Nd3BiO6 (R-3), (0001) slab
functional: r²SCAN
remark: may be polar
surface energy γ: 1.0 J/m2

KPrTe2 (R-3m), (10-11) surface
functional: r2SCAN+rVV10
surface energy γ: 0.6 J/m2

CsTiSeS2 (P-1), (100) slab, 10.8 Å slab
functional: GGA-PBEsol
surface energy γ: 0.3 J/m2

Mg8Bi (I4/mmm), (110) surface, 13.7 Å film
functional: HSE
remark: doubtful: it includes the strain energy of another functional's geometry
surface energy γ: 0.7 J/m2

Ba2SnSbO6 (P4/mmm), (101) surface
functional: r2SCAN+rVV10
surface energy γ: 1.0 J/m2

Fe3B (Pnma), (010) slab, 6.5 Å slab
functional: GGA-PBEsol
surface energy γ: 3.3 J/m2

Na6Li5Cu3SnTe9 (C2221), (601) slab
functional: r²SCAN
remark: may be polar
surface energy γ: 0.3 J/m2

IrCo2Ag (R-3m), (11-20) slab, 6.6 Å slab
functional: PET-OMat-S (machine-learned potential)
surface energy γ: 1.8 J/m2

Y2Ir5B4 (Fmmm), (133) slab
functional: r²SCAN
surface energy γ: 2.1 J/m2

coesite (SiO2), (010) slab
functional: r²SCAN
remark: may be polar
surface energy γ: 2.6 J/m2
lab value: SiO2 (amorphous): mean surface energy 0.26 J/m² (siloxane (Si-O-Si) surface)

Ni2Pd3 (P4/nmm), (001) slab
functional: r²SCAN
surface energy γ: 1.6 J/m2

HoTl (Pm-3m), (110) surface
functional: r²SCAN
surface energy γ: 0.8 J/m2

SrNi2Pt3 (P6/mmm), (21-31) slab
functional: r²SCAN
surface energy γ: 1.7 J/m2

Sc2Fe3Si (P63/mmc), (0001) slab, terminated by a half layer of Si, with Sc beneath
functional: r²SCAN
surface energy γ: 2.2 J/m2

Er3CuAl3Si2 (P-62m), (20-21) slab
functional: r²SCAN
surface energy γ: 1.4 J/m2

Ca2CuZn2P3 (P63/mmc), (11-20) slab, Ca2CuZn2P3-terminated, with Ca2CuZn2P3 beneath
functional: r²SCAN
surface energy γ: 1.0 J/m2